DFT results

Formula & Space group & Case & Theory & Result \\
\hline
rhombohedral Rb$_{2}$Cu$_{3}$ZnF$_{12}$ & R$\bar{3}$m & - & r²SCAN & quadrupole coupling size (Cu) 48.3 MHz; highest NQR line (Cu) 24.2 MHz; field gradient Vzz (Zn) 1.28 ×10²¹ V/m²; field gradient's asymmetry (Zn) 0.26; quadrupole coupling size (Zn) 3.77 MHz; highest NQR line (Zn) 1.12 MHz \\
rhombohedral Na$_{2}$CaHf$_{3}$O$_{8}$ & R3m & - & r²SCAN & theoretical least direct gap 4.90 eV; theoretical band gap with spin-orbit coupling 4.67 eV \\
Th4Sb2AsP & P2/m & - & r²SCAN+rVV10 & unscreened plasma energy of free electrons 2.68 eV; least unscreened plasma energy over polarisations 1.75 eV; lowest plasmon 15.56 eV; sunlight absorbed by an opaque piece 54 %; daylight through a 10 nm film 48 %; width of hyperbolic range 0.28 eV \\
amorphous Se$_{0.348}$Te$_{0.322}$Ge$_{0.19}$As$_{0.14}$ & - & - & a learned potential & density 4.661 g/cm³; number density 30.235 atoms/nm³; mean coordination 2.562 \\
tetragonal LaCoNiP$_{2}$ & I$\bar{4}$m2 & under biaxial strain of +1% in the (001) plane & PET-OMat-S (machine-learned potential) & lowest optical phonon at the zone centre (negative if imaginary) 113.8 cm⁻¹ \\
rhombohedral Au$_{6}$Zn$_{8}$Sn & R$\bar{3}$ & - & r²SCAN & absorption of a small sphere in water (400 to 700 nm) 13 μm²/μm³; absorption of a small sphere in water (700 to 1350 nm) 3.5 μm²/μm³ \\
triclinic La$_{5}$Mo$_{2}$O$_{12}$(010) slab & P1 & top layer 3 O (out of 4 O), then 2 La, from the bulk band edges & r²SCAN+U & surface electron affinity 2.55 eV \\
monoclinic Ca$_{2}$CuIn$_{3}$ & Cm & - & r²SCAN & wavelength (dip in reflectance) 410 nm; reflectance (dip in reflectance) 51 % \\
monoclinic LiTlHPO$_{3}$ & C2 & - & r²SCAN shifted to the HSE06 gap + spin-orbit coupling & refractive index at long wavelengths 1.87; electronic permittivity 3.48; refractive index at 589 nm 1.91; birefringence at long wavelengths 0.037; birefringence at 589 nm 0.047; Abbe number 25 \\
KNb3C2S2 & P63/mmc & (0001) surface & r²SCAN & work function 2.55 eV \\
orthorhombic WRu & Pmma & - & PBEsol & bulk modulus 326 GPa \\
orthorhombic Ba$_{3}$(BO$_{3}$)$_{2}$ & Pnnm & - & r²SCAN & elastic constant (C44) 5.6 GPa; elastic constant (C55) 27.2 GPa; elastic constant (C66) 30.0 GPa \\
monoclinic BiInS$_{2}$ & C2/c & - & r²SCAN+rVV10 & formation energy -0.54 eV/atom \\
monoclinic Sr$_{2}$HfSnO$_{6}$ & P2$_{1}$/c & n-type conduction & r²SCAN + spin-orbit coupling & highest power factor over relaxation time (300 K) 8.1 ×10¹⁰ W/(m K² s); highest power factor over relaxation time (600 K) 26 ×10¹⁰ W/(m K² s); highest power factor over relaxation time (900 K) 46 ×10¹⁰ W/(m K² s) \\
trigonal Sr$_{2}$CaS$_{3}$ & P$\bar{3}$m1 & valence-band holes & r²SCAN + spin-orbit coupling & Seebeck coefficient at 300 K (doping 1e+18 per cm³) 534 μV/K; Seebeck coefficient at 300 K (doping 1e+19 per cm³) 339 μV/K; Seebeck coefficient at 300 K (doping 1e+20 per cm³) 166 μV/K; Seebeck coefficient at 300 K (doping 1e+21 per cm³) 57 μV/K \\
monoclinic BaCuCrSe$_{3}$ & P2$_{1}$/m & - & r²SCAN & quadrupole coupling size (Cu) 4.97 MHz; highest NQR line (Cu) 2.77 MHz; field gradient Vzz (Cr) -2.01 ×10²¹ V/m²; field gradient's asymmetry (Cr) 0.52; quadrupole coupling size (Cr) 7.31 MHz; highest NQR line (Cr) 3.81 MHz \\